Simulation summary

Calculations on the barium gold silicide BaAu2Si2 (I4/mmm) with r²SCAN yield a unit-cell volume of 212.8 Å³, a number of atoms in the cell of 10 and a volume per atom of 21.28 Å³.
Calculations on ThCu2 intermetallic (P6/mmm) with PET-OMat-S (machine-learned potential) yield a unit-cell volume (Z = 1) of 58.12 Å³.
Calculations on C14H8CuN6O2 (P-1) with r2SCAN+rVV10 yield a unit-cell volume (31 atoms) of 311.9 Å³.
Calculations on breyite (CaSiO3) (P-1) with r²SCAN yield a unit-cell volume of 375.3 Å³, a number of atoms in the cell of 30 and a volume per atom of 12.51 Å³.
With MACE-MPA-0 (machine-learned potential), we obtain for Ni5Ag (P4/mmm) a unit-cell volume (6 atoms) of 72.76 Å³.
With GGA-PBEsol, we obtain for KIrSe2 (P-3m1) a unit-cell volume (Z = 1) of 90.97 Å³.
Calculations on Pa3Sc intermetallic (Pm-3m) with GGA-PBE yield a unit-cell volume (4 atoms) of 98.92 Å³.
With r²SCAN, we obtain for Mg4S2SeTe (Amm2) a unit-cell volume of 417.4 Å³ and a number of formula units Z of 2.
Calculations on ordered Ge0.5Sn0.5S0.75Se0.25 (R3m) with HSE (remark: doubtful: it relaxed to a cell whose proportions differ from the given one's by over 8%) yield a unit-cell volume (hexagonal axes, 24 atoms) of 574.9 Å³.
With r²SCAN, we obtain for ordered Hf0.5Ti0.5N (R-3m) a unit-cell volume (hexagonal axes, 12 atoms) of 127.2 Å³ and a volume per atom of 10.60 Å³.
With r2SCAN+rVV10, we obtain for C16H28Cl2F6P2Pd (P-1) a unit-cell volume of 539.6 Å³ and a number of atoms in the cell of 55.
With HSE, we obtain for Cu4Hg2SiGeS4Se4 (P1) a unit-cell volume of 342.5 Å³ and a number of formula units Z of 1.
With GGA-PBE, we obtain for cubic Laves phase CaPd2 a unit-cell volume of 468.5 Å³ and a number of formula units Z of 8.
Calculations on LiCa2NTe (P4/mmm) with HSE12 yield a unit-cell volume (Z = 1) of 101.4 Å³.
Calculations on the calcium ruthenium carbide CaRuC (P4/nmm) with r²SCAN yield a unit-cell volume (Z = 2) of 114.2 Å³.
With AM05, we obtain for cubic KCdF3 a unit-cell volume (5 atoms) of 86.52 Å³ and a volume per atom of 17.30 Å³.